Calculated properties

At the r2SCAN+rVV10 level, Cs3Er2Br9 [R-3c] shows a second-order elastic constant C11 of 32.1 GPa, a second-order elastic constant C12 of 11.1 GPa, a second-order elastic constant C13 of 8.4 GPa, a second-order elastic constant C33 of 28.3 GPa, a second-order elastic constant C44 of 5.6 GPa and a second-order elastic constant C14 of 0.1 GPa.
According to r2SCAN, Sr5Zn5Ga2 [C2/m] has a second-order elastic constant C44 of 20.3 GPa, a second-order elastic constant C55 of 10.9 GPa, a second-order elastic constant C66 of 19.7 GPa, a second-order elastic constant C15 of -4.3 GPa, a second-order elastic constant C25 of -4.8 GPa and a second-order elastic constant C35 of 6.5 GPa.
At the r2SCAN level, NaCs₂C₆N₉ [#176] shows a second-order elastic constant C11 of 23.5 GPa, a second-order elastic constant C12 of 7.8 GPa, a second-order elastic constant C13 of 11.2 GPa, a second-order elastic constant C33 of 48.2 GPa and a second-order elastic constant C44 of 3.4 GPa.
At the r2SCAN+rVV10 level, C₁₆H₁₁Cl₄CsO₆ [#2] shows a second-order elastic constant C24 of -2.6 GPa, a second-order elastic constant C25 of 3.4 GPa, a second-order elastic constant C26 of 0.9 GPa, a second-order elastic constant C34 of -3.6 GPa, a second-order elastic constant C35 of 1.1 GPa and a second-order elastic constant C36 of -2.3 GPa.
At the r2SCAN level, the iridium palladium silicide IrPdSi [#62] shows a second-order elastic constant C11 of 224 GPa, a second-order elastic constant C12 of 171 GPa, a second-order elastic constant C13 of 196 GPa, a second-order elastic constant C22 of 304 GPa, a second-order elastic constant C23 of 196 GPa and a second-order elastic constant C33 of 382 GPa.
At the r2SCAN level, the copper zirconium selenide Cu₂ZrSe₃ [#12] shows a second-order elastic constant C46 of 1.9 GPa.
According to r2SCAN+rVV10, C₁₂H₁₁N₃O₅ [#4] has a second-order elastic constant C44 of 6.3 GPa, a second-order elastic constant C55 of 10.0 GPa, a second-order elastic constant C66 of 16.9 GPa, a second-order elastic constant C15 of -8.5 GPa, a second-order elastic constant C25 of 0.1 GPa and a second-order elastic constant C35 of -7.0 GPa.
According to r2SCAN, the gold arsenide AuAs₂ [#15] has a second-order elastic constant C46 of -5.3 GPa.
At the r2SCAN level, the niobium chromium boride Nb₃CrB₇ [#63] shows a second-order elastic constant C11 of 544 GPa, a second-order elastic constant C12 of 141 GPa, a second-order elastic constant C13 of 153 GPa, a second-order elastic constant C22 of 559 GPa, a second-order elastic constant C23 of 151 GPa and a second-order elastic constant C33 of 559 GPa.
At the r2SCAN+U level, Co3(SeO3)3·H2O [P-1] shows a second-order elastic constant C45 of -3.0 GPa, a second-order elastic constant C46 of -3.1 GPa and a second-order elastic constant C56 of -1.4 GPa.
According to r2SCAN, the thulium copper silicide TmCuSi [#194] has a second-order elastic constant C11 of 233 GPa, a second-order elastic constant C12 of 63.5 GPa, a second-order elastic constant C13 of 73.1 GPa, a second-order elastic constant C33 of 117 GPa and a second-order elastic constant C44 of 67.7 GPa.
At the r2SCAN level, huntite-type dysprosium aluminoborate shows a second-order elastic constant C11 of 420 GPa, a second-order elastic constant C12 of 214 GPa, a second-order elastic constant C13 of 99.8 GPa, a second-order elastic constant C33 of 277 GPa, a second-order elastic constant C44 of 75.5 GPa and a second-order elastic constant C14 of 25.7 GPa.
According to r2SCAN, ScCsH₂As₂O₈ [#2] has a second-order elastic constant C45 of -1.7 GPa, a second-order elastic constant C46 of 1.7 GPa and a second-order elastic constant C56 of 6.0 GPa.
At the r2SCAN+U level, the magnesium manganese vanadium oxide MgMnV₅O₁₂ [#1] shows a second-order elastic constant C11 of 144 GPa, a second-order elastic constant C12 of 72.7 GPa, a second-order elastic constant C13 of 58.2 GPa, a second-order elastic constant C22 of 183 GPa, a second-order elastic constant C23 of 69.5 GPa and a second-order elastic constant C33 of 142 GPa.
At the r2SCAN level, Co7Pt3 [C2/m] shows a second-order elastic constant C11 of 345 GPa, a second-order elastic constant C12 of 175 GPa, a second-order elastic constant C13 of 105 GPa, a second-order elastic constant C22 of 275 GPa, a second-order elastic constant C23 of 185 GPa and a second-order elastic constant C33 of 363 GPa.
According to r2SCAN, Mo3Pd2N [P4132] has a second-order elastic constant C11 of 448 GPa, a second-order elastic constant C12 of 207 GPa and a second-order elastic constant C44 of 139 GPa.
According to r2SCAN+rVV10, La₃P₂Se [#164] has a second-order elastic constant C11 of 135 GPa, a second-order elastic constant C12 of 41.4 GPa, a second-order elastic constant C13 of 55.8 GPa, a second-order elastic constant C33 of 117 GPa, a second-order elastic constant C44 of 60.8 GPa and a second-order elastic constant C14 of 21.4 GPa.
According to r2SCAN, intermetallic Mg₄Rh₂AgAu [#166] (remark: elastically unstable) has a second-order elastic constant C11 of 171 GPa, a second-order elastic constant C12 of 86.0 GPa, a second-order elastic constant C13 of 58.5 GPa, a second-order elastic constant C33 of 198 GPa, a second-order elastic constant C44 of 15.4 GPa and a second-order elastic constant C14 of -38.2 GPa.
At the r2SCAN level, BaZnPb [P63/mmc] shows a second-order elastic constant C11 of 78.8 GPa, a second-order elastic constant C12 of 16.1 GPa, a second-order elastic constant C13 of 19.3 GPa, a second-order elastic constant C33 of 47.9 GPa and a second-order elastic constant C44 of 23.8 GPa.
According to r2SCAN, CrRbIO₆ [#5] has a second-order elastic constant C46 of -7.6 GPa.
At the r2SCAN+rVV10 level, Sr2In2Bi2Sb [C2/m] shows a second-order elastic constant C46 of 1.4 GPa.
According to r2SCAN+rVV10, Ba2TeSe3 [Immm] has a second-order elastic constant C11 of 52.7 GPa, a second-order elastic constant C12 of 18.6 GPa, a second-order elastic constant C13 of 16.8 GPa, a second-order elastic constant C22 of 120 GPa, a second-order elastic constant C23 of 16.4 GPa and a second-order elastic constant C33 of 111 GPa.
According to r2SCAN, the niobium nickel phosphide NbNiP₈ [#163] has a second-order elastic constant C11 of 252 GPa, a second-order elastic constant C12 of 60.5 GPa, a second-order elastic constant C13 of 58.5 GPa, a second-order elastic constant C33 of 273 GPa, a second-order elastic constant C44 of 100 GPa and a second-order elastic constant C15 of 16.9 GPa.
At the r2SCAN level, La5B2O2N4 [C2/m] shows a second-order elastic constant C44 of 64.5 GPa, a second-order elastic constant C55 of 78.9 GPa, a second-order elastic constant C66 of 65.4 GPa, a second-order elastic constant C15 of -3.6 GPa, a second-order elastic constant C25 of 7.5 GPa and a second-order elastic constant C35 of 1.4 GPa.